Eliashberg theory (on r2SCAN's linear response, with PBEsol's spin-orbit correction) predicts that CaY<sub>2</sub>Te<sub>3</sub> [P-3m1] has a linear specific heat coefficient γ<sub>el</sub> (r2SCAN, incl. any SOC correction) of 8.91 mJ/(mol K²), a T<sub>c</sub> (anisotropic Eliashberg, r2SCAN, any SOC correction included) of 1.5 K, an electron-phonon interaction constant λ of 0.53, a r2SCAN-based isotropic Migdal–Eliashberg critical temperature corrected for spin-orbit interaction where applicable of 0.8 K, a defect-free London length λ<sub>L</sub> calculated with r2SCAN, including the spin-orbit correction if any of 83 nm and a r2SCAN superconducting coherence length in the clean limit, including any spin-orbit correction of 523 nm.
r2SCAN with the coupling to phonons predicts that Sc<sub>4</sub>Se<sub>3</sub>S [Cmmm] has a linear specific heat coefficient γ<sub>el</sub> (r2SCAN, incl. any SOC correction) of 14.69 mJ/(mol K²).